With r2SCAN, we obtain for LiOsIr2 (Imm2) a volume of the unit cell of 109.0 Å³, a number of formula units Z of 2 and a volume per atom of 13.63 Å³.
Calculations on TiTaNi2Al2Si2 (Pmm2) with MACE-MPA-0 (machine-learned potential) yield a volume of the unit cell of 111.1 Å³ and a number of atoms in the cell of 8.
With PBEsol, we obtain for hexagonal ZnS a volume of the unit cell (Z = 2) of 76.70 Å³.
Calculations on CuGaS2 (P4/mmm) with CHGNet 0.3.0 (machine-learned potential) yield a volume of the unit cell (4 atoms) of 66.01 Å³.
Calculations on Y2Sc3Ni3 (P2_1/c) with r2SCAN yield a volume of the unit cell (32 atoms) of 642.6 Å³.
With r2SCAN, we obtain for MnGaAl (Amm2) (remark: doubtful) a volume of the unit cell of 194.8 Å³ and a number of formula units Z of 4.
With PBEsol, we obtain for SrCa3Zn2 (P4/mmm) a volume of the unit cell (6 atoms) of 183.1 Å³ and a volume per atom of 30.51 Å³.
Calculations on Li2CoMnCl6 (R3) with r2SCAN+U yield a volume of the unit cell (hexagonal axes) of 593.1 Å³, a number of formula units Z of 3 and a volume per atom of 19.77 Å³.
With PBEsol, we obtain for BaSrBi3Sb3 (P-4m2) a volume of the unit cell (8 atoms) of 243.1 Å³.
Calculations on MgSO4 (C2/m) with r2SCAN+rVV10 yield a volume of the unit cell of 524.2 Å³, a number of formula units Z of 8 and a volume per atom of 10.92 Å³.
Calculations on Mg5Se4Te (R3m) with r2SCAN-L yield a volume of the unit cell (hexagonal axes) of 818.1 Å³, a number of atoms in the cell of 30 and a volume per atom of 27.27 Å³.
Calculations on Ti2CoNi2Si4 (P-3m1) with MACE-MPA-0 (machine-learned potential) yield a volume of the unit cell (9 atoms) of 127.5 Å³.
With r2SCAN, we obtain for TaNbGe (Pnma) a volume of the unit cell of 204.2 Å³ and a number of atoms in the cell of 12.
With r2SCAN+U, we obtain for NiCO3 (P6_322) a volume of the unit cell of 92.60 Å³ and a number of atoms in the cell of 10.
With rVV10, we obtain for W18O49 (P2/m) a volume of the unit cell (67 atoms) of 916.6 Å³.
Calculations on Ag3TeSe2SF (Cm) with PBEsol yield a volume of the unit cell (16 atoms) of 393.5 Å³ and a volume per atom of 24.59 Å³.
With r2SCAN, we obtain for FeCo4Pd (P2/m) a volume of the unit cell of 70.81 Å³ and a number of formula units Z of 1.
With MACE-MPA-0+D3(BJ) (machine-learned potential), we obtain for Sr4MgZnSbAs3 (Cm) a volume of the unit cell of 564.4 Å³ and a number of formula units Z of 2.
Calculations on Y4RuCo (I422) with BLYP yield a volume of the unit cell (12 atoms) of 299.0 Å³.
With PBEsol, we obtain for SnCdTe2 (P4/mmm) a volume of the unit cell of 115.6 Å³ and a number of formula units Z of 1.
With PBEsol, we obtain for Pb7STe6 (R-3m) a volume of the unit cell (hexagonal axes, 42 atoms) of 1352 Å³.
With optB86b-vdW, we obtain for Pd2Si (P-62m) a volume of the unit cell of 127.7 Å³ and a number of formula units Z of 3.
Calculations on In4GaAlN6 (P3m1) with r2SCAN yield a volume of the unit cell of 168.0 Å³ and a number of atoms in the cell of 12.
With PBEsol, we obtain for MgCdZn2S4 (P3m1) a volume of the unit cell (8 atoms) of 173.7 Å³ and a volume per atom of 21.71 Å³.